DFT results

## monoclinic Hf2SeS5 (#6)
HSE06+D3 results
magnetic moment: 0.00 μB/formula unit

## tetragonal europium dicarbide (#139)
HSE12s results
remark: other calculations of this phase find no net moment
magnetic moment: 7.00 μB/formula unit

## monoclinic NiAlO2 (#11)
r²SCAN+U results
magnetic moment: 0.00 μB/formula unit

## triclinic Ag8Ga7AlO16 (#1)
r²SCANh results
magnetic moment: 0.00 μB/formula unit